Computed values

- I41/amd WB(001) on Pn-3m SiC2N4(100): r2SCAN+rVV10 with HSE06 band edges (remark: this method failed a lab check: a barrier's change between two metals on one substrate) φBn 3.72 eV, φBp 1.84 eV